Simulation summary

With r2SCAN + spin-orbit coupling, we obtain for n-type conduction in orthorhombic CdSiN2 (#33) an absolute Seebeck coefficient S(T = 900 K) at doping level N = 1e+18 cm⁻³ of -497 μV K⁻¹, an absolute Seebeck coefficient S(T = 900 K) at doping level N = 1e+19 cm⁻³ of -302 μV K⁻¹ and an absolute Seebeck coefficient S(T = 900 K) at doping level N = 1e+20 cm⁻³ of -129 μV K⁻¹.
With r2SCAN, we obtain for hexagonal Ga2CaP2 (#194) (300 K) a cutoff frequency for 50% of the phonon heat transport of 73 cm⁻¹ and a cutoff frequency for 90% of the phonon heat transport of 169 cm⁻¹.